TaS3 in P21/m by HSE06 + spin-orbit coupling => ni at room temperature 3.4e+15 cm^-3, ni at 600 K 1.1e+18 cm^-3, ni at 900 K 1e+19 cm^-3
Ag2CdSnS4 in Pc by HSE06 + spin-orbit coupling => ni at 900 K 2.3e+15 cm^-3